Simulation summary

SrAu$_6$Ge [R$\bar{3}$m], (11$\bar{2}$0) face, slab thickness = 13.7 Å by DFT-HSE06 (remark: doubtful: it includes the strain energy of another functional's geometry) -> surface formation energy 0.72 J/m^2
Pr$_2$Zn$_4$AsSe$_3$S$_2$ [R3m], (11$\bar{2}$3) face by DFT-PBEsol -> surface formation energy 0.67 J/m^2
NdS$_2$ [P2$_1$/c], (111) face by r²SCAN+rVV10 -> surface formation energy 0.81 J/m^2
Mn$_3$Pd$_7$ [C2/m], (001) face by DFT-r2SCAN -> surface formation energy 1.79 J/m^2
CrRu$_2$ [P6$_3$/mmc], (10$\bar{1}$0) face, slab thickness = 10.7 Å by PET-OMat-S (machine-learned potential) -> surface formation energy 2.61 J/m^2
Ta$_6$InSb [Pm$\bar{3}$], (321) face by DFT-r2SCAN -> surface formation energy 2.25 J/m^2
half-Heusler TiNiGe [F-43m], (111) surface, no spin by DFT-r2SCAN -> surface formation energy 2.10 J/m^2
K$_2$TlGaO$_4$ [I$\bar{4}$], (110) face by DFT-r2SCAN -> surface formation energy 0.81 J/m^2
NbW4 [R-3m], (12-35) surface by DFT-r2SCAN -> surface formation energy 3.56 J/m^2
MnGaB [Cmcm], (010) face by DFT-r2SCAN -> surface formation energy 0.94 J/m^2
Cu$_8$In$_7$CrSe$_8$S$_8$ [C2], (021) face by DFT-r2SCAN -> surface formation energy 0.48 J/m^2
BPH$_4$ [Pmmn], (001) face by r²SCAN+rVV10 -> surface formation energy 0.13 J/m^2
Th$_3$Cd$_2$C [Cmmm], (061) face by DFT-r2SCAN -> surface formation energy 1.06 J/m^2
H-type La2Si2O7 [P-1], (010) surface, ending in half a plane of O over O by DFT-r2SCAN -> surface formation energy 0.82 J/m^2
full-Heusler Co$_2$TiSn, (111) face, terminated by a half layer of Ti over Co by DFT-r2SCAN -> surface formation energy 2.56 J/m^2
BaLaHf$_2$N$_4$ [P4/nmm], (001) face by DFT-r2SCAN -> surface formation energy 0.41 J/m^2